Calculated properties

With r2SCAN+rVV10, we obtain for tetragonal BaAg2SeS [I4cm] a formation energy of -0.98 eV per atom. With HSE06 hybrid DFT, we obtain for the (011) face of wurtzite-kesterite Ag2ZnSiS4 (top layer a half layer of Ag, then S, from the bulk band edges) a surface ionization energy of 6.63 eV. With r2SCAN meta-GGA, we obtain for Au6Ge2Sb [C2/m] a mean Bader charge (Au) of -0.32 e, a mean Bader charge (Ge) of 0.60 e and a mean Bader charge (Sb) of 0.72 e. With r2SCAN meta-GGA, we obtain for a self-trapped electron in Mg2NF [I41/amd] (remark: no self-trapped carrier was found) a trapping energy of 0.00 eV. With r2SCAN meta-GGA, we obtain for the (11-20) face of rhombohedral Sr3LaRhO6 [R-3c] (top layer 2 Sr, then 2 O, from the bulk band edges) a surface ionization energy of 2.80 eV. With HSEsol, we obtain for tetragonal Cu2ZnSiO4 [I-4] (remark: doubtful) a theoretical band gap of 1.21 eV. Calculations on tetragonal LaAg2GeSi [I4mm] (+2.4% (001) biaxial strain) with HISS yield a volume of 20.8 Å³ per atom. Calculations on tetragonal La2MnPt3As4 [P-4m2] (ferromagnetic configuration) with SCAN+rVV10 yield a net magnetic moment of 0.42 μB per atom.